DFT results

1. vanadium gold germanide (V6AuGe) in Pm-3: r²SCAN bulk modulus 147 GPa